According to r2SCAN+U, orthorhombic FeCu2OCl2 (#36) has a unit-cell volume of 405.1 Å³, a number of atoms in the cell of 24 and a volume per atom of 16.88 Å³.
According to rev-vdW-DF2, rhombohedral GaIn3Te2Se2 (#160) has a unit-cell volume (hexagonal axes) of 757.4 Å³ and a number of formula units Z of 3.
According to r2SCAN+rVV10, hexagonal Re3Se2Te4 (#187) has a unit-cell volume of 223.9 Å³ and a number of atoms in the cell of 9.
According to DFT (r2SCAN), tetragonal BeHgC4N4S4 (#82) (remark: doubtful: two programs disagree under PBEsol) has a unit-cell volume (Z = 2) of 542.0 Å³.
According to DFT (r2SCAN), orthorhombic CuRu3Ti4 (#69) has a unit-cell volume of 924.3 Å³ and a number of formula units Z of 8.
According to DFT (LDA), monoclinic ZnMg3O4 (#15) has a unit-cell volume of 294.3 Å³ and a number of formula units Z of 4.
According to DFT (r2SCAN), Ra2Ba2CuAsS3 (P63/mmc) has a unit-cell volume (18 atoms) of 570.2 Å³ and a volume per atom of 31.68 Å³.
At the vdW-DF2 level, cubic Ag3Pt (#221) shows a unit-cell volume of 77.52 Å³ and a number of formula units Z of 1.
According to DFT (r2SCAN), Ta (Im-3m) has a unit-cell volume (2 atoms) of 36.25 Å³.
At the hybrid DFT (HSE06) level, Li2HfN2 (P-3m1) shows a unit-cell volume (Z = 1) of 49.25 Å³.
According to DFT (r2SCAN), AlPO4 tridymite (#186) has a unit-cell volume (12 atoms) of 210.1 Å³.
At the DFT (PBEsol) level, rock-salt AgCl (#225) shows a unit-cell volume (8 atoms) of 162.9 Å³ and a volume per atom of 20.37 Å³.